Au1 Ta1 Zn2 (Fm-3m) by WC -> unit-cell volume (Z = 4) 246.6 Å³
I1 Na1 Si1 Sr2 (P4mm) by DFT-r2SCAN -> unit cell volume 217.3 Å³, number of formula units Z 1, volume per atom 43.47 Å³
Ge4 Mo1 Ni2 Zr1 (P4mm) by DFT-HSE06 -> volume of the unit cell (8 atoms) 119.9 Å³
Ti3TlC (Pm-3m) by DFT-HSE06 -> cell volume V 75.10 Å³, number of atoms in the cell 5
Al2 Co2 Ni1 Ru1 (P3m1) by DFT-r2SCAN -> unit cell volume 71.10 Å³, number of atoms in the cell 6
B20 CoGe by PET-OMat-S (machine-learned potential) -> unit cell volume (8 atoms) 99.92 Å³
SiF4 (I-43m) by rVV10 -> cell volume (Z = 2) 152.1 Å³
Co1 Ni1 Si2 (Pmn2₁) by GFN1-xTB (tight binding) -> cell volume (8 atoms) 102.7 Å³
Mo1 Se4 W1 (P-6m2) by MACE-MPA-0+D3(BJ) (machine-learned potential) -> volume of the conventional unit cell (6 atoms) 122.9 Å³
Bi1 Mg4 Pd1 (C2/c) by DFT-r2SCAN -> conventional cell volume (24 atoms) 550.1 Å³
Cd3 Se2 Te1 (I-4m2) by DFT-r2SCAN -> cell volume 370.5 Å³, number of atoms in the cell 12, volume per atom 30.88 Å³
wurtzite HgSe (P6₃mc) by Stillinger-Weber (force field) -> volume of the conventional unit cell (4 atoms) 112.6 Å³
As4 In6 P1 Sb1 (P3m1) by DFT-PBEsol -> conventional cell volume (12 atoms) 344.7 Å³
LiPdH2 (P4/mmm) by DFT-r2SCAN -> unit cell volume 31.24 Å³, number of formula units Z 1
Ga4 P3 Sb1 (I-42m) by BEEF-vdW -> cell volume V (16 atoms) 369.5 Å³, volume per atom 23.09 Å³
Al2 Hg1 O4 (Fd-3m) by DFT-r2SCAN -> volume of the conventional unit cell 604.2 Å³, number of atoms in the cell 56
Cd5 Sr1 (P6/mmm) by DFT-r2SCAN -> conventional cell volume (6 atoms) 154.1 Å³, volume per atom 25.68 Å³
Ba1 O2 (Immm) by DFT-PBEsol -> unit cell volume (Z = 2) 106.7 Å³
Ag1 Mg1 Sr2 (R3m) by DFT-r2SCAN -> cell volume V (hexagonal axes, Z = 3) 466.5 Å³
O3 Sr1 Te1 (R-3) by DFT-r2SCAN -> unit cell volume (hexagonal axes, 90 atoms) 1797 Å³
C2H4N4 (Cc) by r2SCAN+rVV10 -> cell volume V (Z = 4) 372.8 Å³
zincblende GeC by AM05 -> unit cell volume (Z = 4) 94.97 Å³
Ga2 Ni3 Sb4 (P4/mmm) by r2SCAN+rVV10 -> volume of the conventional unit cell 172.0 Å³, number of formula units Z 1
Al4 As1 P2 Sb1 (Cm) by PBE+D3 -> unit cell volume 377.1 Å³, number of formula units Z 2
perovskite Ti₃AlC by PET-MAD-S 1.6 (machine-learned potential) -> unit cell volume 72.37 Å³, number of formula units Z 1
cubic spinel ZnAl₂S₄ by HSE06+D3 -> unit-cell volume 971.0 Å³, number of atoms in the cell 56, volume per atom 17.34 Å³
Nb1 Pt4 Si4 Ta3 (Pm) by DFT-PBEsol -> unit cell volume 179.2 Å³, number of formula units Z 1
Lu3PbC (Pm-3m) by OFR2 -> cell volume V (Z = 1) 105.5 Å³
Ga5 In1 Se5 Te1 (Cm) by PET-OMat-S+D3(BJ) (machine-learned potential) -> cell volume V 631.4 Å³, number of formula units Z 2
alpha-TcCl₃ by r2SCAN+rVV10 -> unit cell volume (hexagonal axes) 1799 Å³, number of atoms in the cell 72
Br3 Y2 (C2/m) by r2SCAN+rVV10 -> volume of the unit cell 589.6 Å³, number of atoms in the cell 20
macedonite (PbTiO₃) by DFT-PBEsol -> unit cell volume (Z = 1) 62.91 Å³